Computed values

When RbV2F7 (Cmmm) is calculated with PBE+U, the volume of the unit cell (Z = 2) is 275.8 Å³.

When TaNbMoSi6 (P2) is calculated with r2SCAN+SOC, the volume of the conventional unit cell (9 atoms) is 126.8 Å³ and the volume per atom is 14.09 Å³.

We ran HISS+SOC on Y4PdNi2Zn (R-3m) and found that its unit-cell volume (hexagonal axes) is 499.7 Å³ and its number of formula units Z is 3.

We ran DFT (PBEsol) on BiSbSi2O7 (C2) and found that its unit-cell volume (Z = 2) is 297.1 Å³.

When Ti3CN2 (Immm) is calculated with PET-OMat-S (machine-learned potential), the conventional cell volume (Z = 2) is 117.7 Å³.

We ran MACE-MPA-0 (machine-learned potential) on Ni4Pd3In3 (P2/m) and found that its unit cell volume is 164.7 Å³ and its number of atoms in the cell is 10.

When NbPd2 (Immm) is calculated with PET-OMAD-S (machine-learned potential), the conventional cell volume is 91.59 Å³ and the number of atoms in the cell is 6.

When CdCuO2 (P4/mmm) is calculated with DFT (PBE), the conventional cell volume is 47.61 Å³, the number of formula units Z is 1 and the volume per atom is 11.90 Å³.

When Pd4InSi (Pnma) is calculated with r2SCAN meta-GGA, the unit cell volume (24 atoms) is 376.3 Å³.

We ran r2SCAN meta-GGA on Ag2CuPSe4 (I-4) and found that its unit cell volume is 373.1 Å³ and its number of atoms in the cell is 16.

We ran HSEsol on V4WC4N (R-3m) and found that its conventional cell volume (hexagonal axes) is 264.6 Å³ and its number of atoms in the cell is 30.

When TiGe (P4/mmm) is calculated with OFR2, the cell volume is 30.96 Å³, the number of formula units Z is 1 and the volume per atom is 15.48 Å³.

We ran HSE06+D3 on tetragonal Na3SbS4 (P-421c) and found that its conventional cell volume (Z = 2) is 341.4 Å³ and its volume per atom is 21.34 Å³.

We ran r2SCAN meta-GGA on Ta6NbFe5 (Immm) and found that its conventional cell volume (24 atoms) is 358.6 Å³.

We ran r2SCAN meta-GGA on TiTaN (P4/nmm) and found that its cell volume (6 atoms) is 76.25 Å³ and its volume per atom is 12.71 Å³.

When NpPd2Ge2 (I4/mmm) is calculated with DFT (PBEsol), the cell volume (Z = 2) is 177.1 Å³ and the volume per atom is 17.71 Å³.

When ScAsO4 (P2/c) is calculated with r2SCAN meta-GGA, the cell volume V is 123.6 Å³ and the number of atoms in the cell is 12.

We ran rev-vdW-DF2 on MnS2 (Pnnm) (remark: not the ground state) and found that its cell volume (Z = 2) is 83.32 Å³ and its volume per atom is 13.89 Å³.

When Ag2InGaO4 (Pnnm) is calculated with DFT (PBEsol), the unit cell volume is 211.5 Å³, the number of atoms in the cell is 16 and the volume per atom is 13.22 Å³.

When Nb2W2O11 (R-3m) is calculated with rVV10, the cell volume V (hexagonal axes, Z = 3) is 713.9 Å³.

When Sn4Ge10SiC (P1) is calculated with DFT-LDA, the cell volume V is 374.9 Å³, the number of formula units Z is 1 and the volume per atom is 23.43 Å³.

We ran DFT (PBEsol) on Y2HfO5 (C2/c) and found that its unit cell volume is 445.7 Å³ and its number of formula units Z is 4.

We ran r2SCAN meta-GGA on CaMg4ZnP4 (P3m1) and found that its unit cell volume (10 atoms) is 197.4 Å³ and its volume per atom is 19.74 Å³.

We ran DFT (PBEsol) on K2IrF6 (P-3m1) and found that its cell volume (Z = 1) is 132.5 Å³.